compound, symmetry, functional, remark, result
Zn3CrN4, I-42m, r2SCAN, -, net magnetic moment 0.00 μB per formula unit
Ag2UBr6, R-3, r2SCAN+U, -, total spin moment 2.00 μB per formula unit
KAuZn3, I4mm, r2SCAN, -, total spin moment per formula unit 0.00 μB
NaSnP, P63mc, r2SCAN+rVV10, -, total spin moment 0.00 μB/formula unit
Hf2SnO6, P21/c, r2SCANh, -, net moment per formula unit 0.00 μB
FeCl3, P63/mcm, LDA, other calculations of this phase find no net moment, magnetic moment 1.0 μB/formula unit
FeCoPd, I4mm, PBE, another spin order may be lower, total spin moment per formula unit 4.88 μB
Hf2TiWAl3, P6mm, r2SCAN, -, total magnetic moment 0.00 μB/formula unit
V2CO2, I-4m2, r2SCAN+rVV10, another spin order may be lower, magnetic moment per formula unit 1.81 μB
FeCo2Al, Fm-3m, SCAN, -, total spin moment 5.0 μB per formula unit
Fe3Co5Ni2, Cm, r2SCAN, another spin order may be lower, total spin moment per formula unit 18.00 μB
YCrNi6, P4/mmm, LDA, another spin order may be lower, net moment per formula unit 1.39 μB